## CuBe<sub>4</sub>O<sub>4</sub>F (P3m1)
r2SCAN+U results
r2SCAN+U BTE 4ph share of heat-carrying phonon scattering at T = 300 K: 6.4 %